Calculated properties

| Formula | Symmetry | Theory | Result |
|---|---|---|---|
| lanthanum cuprate | #64 | GGA-PBEsol | conventional cell volume 373.7 Å³; number of atoms in the cell 28; volume per atom 13.35 Å³ |
| Cd1 Sn1 Te4 Zn2 | #12 | HISS | conventional cell volume 421.2 Å³; number of formula units Z 2 |
| ordered Hf0.25Ti0.75O2 | #6 | PET-OMat-S (machine-learned potential) | conventional cell volume 215.7 Å³; number of atoms in the cell 12 |
| W | Im-3m | LDA | conventional cell volume 30.88 Å³; number of atoms in the cell 2 |
| B1 La1 N1 V1 | #129 | PET-OMat-S (machine-learned potential) | conventional cell volume (Z = 2) 113.4 Å³ |
| Hf3 Ir1 Si3 | #12 | r²SCAN | conventional cell volume 465.1 Å³; number of atoms in the cell 28 |
| B1 P2 Sc4 | #139 | SCAN+rVV10 | conventional cell volume 259.5 Å³; number of formula units Z 2 |
| Al1 Au5 | #123 | MS-B86bl | conventional cell volume 100.8 Å³; number of formula units Z 1; volume per atom 16.79 Å³ |
| Cs2SnGeBr6 | P4/mmm | PET-MAD-S 1.6 (machine-learned potential) | conventional cell volume 736.8 Å³; number of formula units Z 2; volume per atom 36.84 Å³ |
| C3 Ta1 Ti1 V1 | #107 | GGA-PBEsol | conventional cell volume (Z = 2) 119.5 Å³; volume per atom 9.960 Å³ |
| C5H5NO3S | P21/c | rVV10 | conventional cell volume (60 atoms) 579.0 Å³; volume per atom 9.649 Å³ |
| Cd1 F8 Pb3 | #221 | r²SCAN | conventional cell volume (Z = 1) 193.3 Å³ |
| GaTaO4 | C2 | LDA | conventional cell volume 552.4 Å³; number of atoms in the cell 36 |
| BiSc2TaO8 | Cmmm | r²SCAN | conventional cell volume (Z = 2) 296.9 Å³; volume per atom 12.37 Å³ |
| Hf3Al | Pm-3n | PET-OMat-S (machine-learned potential) | conventional cell volume 164.7 Å³; number of formula units Z 2 |
| Pd3Zn | Pm-3m | r²SCAN-L | conventional cell volume 59.53 Å³; number of atoms in the cell 4 |
| Au1 Ti1 Zn1 | #99 | SOGGA | conventional cell volume 92.17 Å³; number of atoms in the cell 6; volume per atom 15.36 Å³ |
| rock-salt strontium oxide | - | LDA | conventional cell volume (8 atoms) 131.0 Å³ |
| Ba1 Ce2 N5 Np1 | #71 | r²SCAN | conventional cell volume 301.1 Å³; number of atoms in the cell 18; volume per atom 16.73 Å³ |
| Al1 La1 Mn1 | #74 | MACE-MPA-0 (machine-learned potential) | conventional cell volume (Z = 4) 251.0 Å³ |
| Nb1 Ru5 Si4 | #123 | GGA-PBEsol | conventional cell volume (Z = 1) 129.1 Å³; volume per atom 12.91 Å³ |
| 2H-aluminum phosphide | - | r²SCAN | conventional cell volume (Z = 2) 81.97 Å³; volume per atom 20.49 Å³ |
| Ca1 P2 Ru2 | #139 | HSE06 | conventional cell volume (Z = 2) 158.4 Å³ |
| Al1 Fe3 H1 | #221 | PET-OMat-S (machine-learned potential) | conventional cell volume (Z = 1) 49.83 Å³; volume per atom 9.966 Å³ |